{"formula": "Mg₃O₅Zn₂", "sg": "R-3m", "xc": "r2SCAN", "volume of the unit cell (hexagonal axes) [Å³]": 283.6, "number of formula units Z": 3}
{"formula": "As₃Bi₂La₆Sb", "sg": "C2", "xc": "PET-OMAD-S (machine-learned potential)", "volume of the unit cell [Å³]": 769.1, "number of formula units Z": 2, "volume per atom [Å³]": 32.05}
{"formula": "MoNbW₈", "sg": "P-1", "xc": "PET-OMat-S (machine-learned potential)", "volume of the unit cell [Å³]": 163.1, "number of formula units Z": 1, "volume per atom [Å³]": 16.31}
{"formula": "Y6In5Ga", "sg": "Cmmm", "xc": "PET-OMat-S (machine-learned potential)", "volume of the unit cell (24 atoms) [Å³]": 624.9}
{"formula": "Sc2HfRh2", "sg": "P-3m1", "xc": "SCAN", "volume of the unit cell [Å³]": 96.56, "number of atoms in the cell": 5, "volume per atom [Å³]": 19.31}
{"formula": "CoFeNi", "sg": "P4/mmm", "xc": "PBEsol", "volume of the unit cell [Å³]": 63.68, "number of atoms in the cell": 6}
{"formula": "CdMg₃S₂Se₂", "sg": "Cmm2", "xc": "PBEsol", "volume of the unit cell [Å³]": 396.5, "number of atoms in the cell": 16, "volume per atom [Å³]": 24.78}
{"formula": "moganite (O₂Si)", "xc": "TM", "volume of the unit cell [Å³]": 433.4, "number of formula units Z": 12}
{"formula": "Li4SrP2", "sg": "R-3m", "xc": "PBEsol", "volume of the unit cell (hexagonal axes, 21 atoms) [Å³]": 363.8}
{"formula": "Pb₆S₂Se₃Te", "sg": "Cm", "xc": "PBEsol", "volume of the unit cell [Å³]": 702.0, "number of atoms in the cell": 24}
{"formula": "GaRuSr", "sg": "P4/nmm", "xc": "MACE-MPA-0 (machine-learned potential)", "volume of the unit cell [Å³]": 149.7, "number of formula units Z": 2, "volume per atom [Å³]": 24.95}
{"formula": "MoO₆Te", "sg": "I4/m", "xc": "r2SCAN", "volume of the unit cell [Å³]": 207.5, "number of atoms in the cell": 16, "volume per atom [Å³]": 12.97}
{"formula": "ZrMoN2", "sg": "P-6m2", "xc": "LDA", "volume of the unit cell [Å³]": 42.02, "number of formula units Z": 1}
{"formula": "AsCuSnTe", "sg": "R3m", "xc": "PET-MAD-S 1.6 (machine-learned potential)", "volume of the unit cell (hexagonal axes, Z = 3) [Å³]": 327.5}
{"formula": "AgAu₂Cu₂Ni₃", "sg": "R3m", "xc": "EAM (force field)", "volume of the unit cell (hexagonal axes) [Å³]": 327.1, "number of formula units Z": 3, "volume per atom [Å³]": 13.63}
{"formula": "GeO₆SiSn₂", "sg": "R3", "xc": "MACE-MPA-0 (machine-learned potential)", "volume of the unit cell (hexagonal axes) [Å³]": 454.1, "number of atoms in the cell": 30}